Computed values

r2SCAN+U run on SrMoO3 (strontium molybdate(IV)) [P-1] finished: total spin moment = 0.00 μB/formula unit
r²SCAN run on Cr5Ir [P4/mmm] (remark: doubtful) finished: total magnetization per formula unit = 2.58 μ_B
r²SCAN run on AuAg3Ti3 [Cmcm] (remark: doubtful: the cells may be in different spin or electronic states, so their differences needn't come from the stated change; another spin order may be lower) finished: net magnetic moment = 0.71 μB/formula unit
r2SCANh run on CsTiVF6 [Imma] finished: total spin moment = 4.00 μB/formula unit
PBEsol run on CoNi2Pd [Cmmm] (remark: another spin order may be lower) finished: magnetic moment = 3.55 μB/formula unit
r²SCAN run on NiMgSi2 [P2_1/m] finished: magnetic moment = 0.00 μB/formula unit
r²SCAN run on ZrHf7O16 [I-4m2] finished: total spin moment = 0.00 μB/formula unit
r2SCAN+D4 run on BiSb (bismuth antimonide) [R3m] finished: total magnetization = 0.00 μB per formula unit
LDA run on Ni3Nb [Pm-3m] finished: total spin moment per formula unit = 0.00 μB
r2SCAN+rVV10 run on Pb2EuSb2 [P-3m1] (remark: the magnetic order is undecided) finished: magnetic moment = 6.98 μB/formula unit
r²SCAN run on Ti3Pt2In3 [P-62m] finished: magnetic moment = 0.52 μB per formula unit
PBEsol run on Mn3GaN [P4/mmm] (remark: not the ground state) finished: net moment = 0.00 μB/formula unit
r²SCAN run on Ca2SbH [Cmcm] finished: total spin moment per formula unit = 0.00 μB
r²SCAN run on CoVCrO4 [Imma] (remark: another spin order may be lower) finished: total magnetization per formula unit = 2.00 μ_B
r²SCAN run on GaNiCoMn [P4/nmm] finished: total magnetization = 5.02 μB per formula unit
r²SCAN run on CeCo4B4 [P42/nmc] finished: magnetic moment = 0.00 μB per formula unit
r2SCAN+U run on SrFe3O13P3 [P2_1/m] finished: magnetic moment = 5.0 μB per formula unit
LDA run on C15 V2Ta finished: magnetic moment = 0.00 μB/formula unit
r²SCAN run on PtPd2Ni4 [Cmmm] finished: magnetic moment = 3.98 μB/formula unit
r²SCAN run on CrSi2P2Cl2 [Cm] finished: magnetic moment per formula unit = 0.00 μB
r²SCAN run on VZnCsO4 [Pna2_1] finished: total spin moment per formula unit = 0.00 μB
r²SCAN run on Al7BiGd8O24 [P-1] (remark: the magnetic order is undecided) finished: magnetic moment = 0.00 μB per formula unit
HSE06 run on BaV3O8 [C2/m] (remark: another spin order may be lower) finished: magnetic moment per formula unit = 1.00 μB
r2SCAN+U run on Sr12Fe8O27 [P-1] finished: magnetic moment = 34.00 μB/formula unit